First-principles data

Calculations on A-type Lu2O3 (P-3m1) with revPBE+D3 yield a unit cell volume (Z = 1) of 64.90 Å³ and a volume per atom of 12.98 Å³.
Calculations on SnPbGe<sub>5</sub>Se<sub>5</sub>Te<sub>2</sub> (Imm2) with r²SCAN yield a unit cell volume (28 atoms) of 745.8 Å³.